* RhIr3Ge4 (Pm): DFT-r2SCAN shear modulus G 66.9 GPa, Young's modulus of elasticity 179 GPa, Poisson's ratio 0.33, density 13 g cm⁻³, modulus of hydrostatic compression 169 GPa, universal elastic anisotropy index 1.6
* NiSiO3 (R-3): DFT-r2SCAN shear modulus G 130 GPa, Young's modulus of elasticity 331 GPa
* SrGaNbO5 (C2/c): DFT-r2SCAN shear modulus G 49.1 GPa, Young's modulus of elasticity 129 GPa, Poisson's ratio 0.31, density 5.02 g cm⁻³, modulus of hydrostatic compression 108 GPa, universal elastic anisotropy index 3.9
* BaPd4BiAs2 (P4/mmm): DFT-r2SCAN shear modulus G 15.5 GPa, Young's modulus of elasticity 43.5 GPa, Poisson's ratio 0.40, density 8.57 g cm⁻³, modulus of hydrostatic compression 72.5 GPa, universal elastic anisotropy index 0.36
* Ba4SrO5 (R-3m): DFT-r2SCAN shear modulus G 40 GPa, Young's modulus of elasticity 103 GPa
* MgTi2B6 (C2/m): DFT-PBEsol shear modulus G 217 GPa, Young's modulus of elasticity 489 GPa
* Ag2TeSe2S (Cc): r²SCAN+rVV10 shear modulus G 10.7 GPa, Young's modulus of elasticity 27.3 GPa, Poisson's ratio 0.27, density 6.24 g cm⁻³, modulus of hydrostatic compression 10.4 GPa, universal elastic anisotropy index 5.3
* LaMg11Rh (C2/m): DFT-r2SCAN shear modulus G 25 GPa, Young's modulus of elasticity 64 GPa
* Mg5Rh6Si (Cmmm): DFT-r2SCAN shear modulus G 77.4 GPa, Young's modulus of elasticity 197 GPa, Poisson's ratio 0.27, density 7.47 g cm⁻³, modulus of hydrostatic compression 142 GPa, universal elastic anisotropy index 0.02
* Ba3Nb2S7 (I4/mmm): r²SCAN+rVV10 shear modulus G 38.0 GPa, Young's modulus of elasticity 97.8 GPa, Poisson's ratio 0.29, density 4.62 g cm⁻³, modulus of hydrostatic compression 76.7 GPa, universal elastic anisotropy index 0.46
* Fe5Co6Al (Immm): DFT-r2SCAN shear modulus G 122 GPa, Young's modulus of elasticity 304 GPa
* Fe2NiGa (F-43m): DFT-r2SCAN shear modulus G 83.5 GPa, Young's modulus of elasticity 217 GPa, Poisson's ratio 0.30, density 8.52 g cm⁻³, modulus of hydrostatic compression 178 GPa, universal elastic anisotropy index 2.1
* C3H9Cl3MnN2O2 (Pca2_1): r²SCAN+U+rVV10 shear modulus G 7.5 GPa, Young's modulus of elasticity 20.0 GPa, Poisson's ratio 0.33, density 1.86 g cm⁻³, modulus of hydrostatic compression 19.7 GPa, universal elastic anisotropy index 0.69
* TiWO4 (P2/m): r²SCAN+U shear modulus G 100 GPa, Young's modulus of elasticity 264 GPa
* RhAg4Zn5 (P4/mmm): DFT-r2SCAN shear modulus G 39.7 GPa, Young's modulus of elasticity 107 GPa, Poisson's ratio 0.35, density 9.49 g cm⁻³, modulus of hydrostatic compression 116 GPa, universal elastic anisotropy index 2.7
* La3Au2Sb3 (P6_3/mmc): r²SCAN+rVV10 shear modulus G 37.7 GPa, Young's modulus of elasticity 95.9 GPa, Poisson's ratio 0.27, density 8.52 g cm⁻³, modulus of hydrostatic compression 68.3 GPa, universal elastic anisotropy index 0.31
* NbReSi (Ima2): DFT-r2SCAN shear modulus G 114 GPa, Young's modulus of elasticity 299 GPa, Poisson's ratio 0.31, density 11.4 g cm⁻³, modulus of hydrostatic compression 256 GPa, universal elastic anisotropy index 0.92
* Mg2GeSiN4 (Pmn2_1): r²SCAN+rVV10 shear modulus G 92 GPa, Young's modulus of elasticity 234 GPa
* Cs3Mg2Cl7 (I4/mmm): r²SCAN+rVV10 shear modulus G 10.4 GPa, Young's modulus of elasticity 27.8 GPa, Poisson's ratio 0.34, density 3.37 g cm⁻³, modulus of hydrostatic compression 28.6 GPa, universal elastic anisotropy index 3.5
* NiPd5Al6 (Immm): DFT-r2SCAN shear modulus G 63.1 GPa, Young's modulus of elasticity 169 GPa, Poisson's ratio 0.34, density 7.54 g cm⁻³, modulus of hydrostatic compression 171 GPa, universal elastic anisotropy index 1.3
* Fe2MnSi (Fm-3m): DFT-r2SCAN shear modulus G 138 GPa, Young's modulus of elasticity 344 GPa
* beta-Mn3Al9Si: DFT-r2SCAN shear modulus G 81 GPa, Young's modulus of elasticity 197 GPa
* Sr2YN2 (R-3m): DFT-r2SCAN shear modulus G 16 GPa, Young's modulus of elasticity 43 GPa
* Ti3Co2Ga3 (P-62m): DFT-r2SCAN shear modulus G 84 GPa, Young's modulus of elasticity 212 GPa
* WRh2Pt (Amm2): DFT-r2SCAN shear modulus G 125 GPa, Young's modulus of elasticity 330 GPa, Poisson's ratio 0.32, density 16.8 g cm⁻³, modulus of hydrostatic compression 308 GPa, universal elastic anisotropy index 0.11
* Nb3B4 (Immm): DFT-r2SCAN shear modulus G 214 GPa, Young's modulus of elasticity 513 GPa, Poisson's ratio 0.20, density 7.30 g cm⁻³, modulus of hydrostatic compression 284 GPa, universal elastic anisotropy index 0.10 [measured: density 7.3 g/cm³]
* Nb5W4Mn (P4/mmm): DFT-r2SCAN shear modulus G 68.5 GPa, Young's modulus of elasticity 184 GPa, Poisson's ratio 0.35, density 12.6 g cm⁻³, modulus of hydrostatic compression 201 GPa, universal elastic anisotropy index 0.52
* SrLa3Y3HfO12 (P1): DFT-r2SCAN shear modulus G 68 GPa, Young's modulus of elasticity 176 GPa
* Fe(SeO4)F (P-1): r²SCAN+U shear modulus G 30.8 GPa, Young's modulus of elasticity 76.9 GPa, Poisson's ratio 0.25, density 3.88 g cm⁻³, modulus of hydrostatic compression 48.1 GPa, universal elastic anisotropy index 2.6
* V4AuGeC2 (P-6m2): DFT-r2SCAN shear modulus G 87.6 GPa, Young's modulus of elasticity 229 GPa, Poisson's ratio 0.31, density 8.55 g cm⁻³, modulus of hydrostatic compression 201 GPa, universal elastic anisotropy index 0.02
* CsNdZnTe3 (Cmcm): r²SCAN+rVV10 shear modulus G 13 GPa, Young's modulus of elasticity 31 GPa
* Ti2O(PO4)2 (P-1): DFT-r2SCAN shear modulus G 19.5 GPa, Young's modulus of elasticity 47.5 GPa, Poisson's ratio 0.21, density 2.52 g cm⁻³, modulus of hydrostatic compression 11.9 GPa, universal elastic anisotropy index 11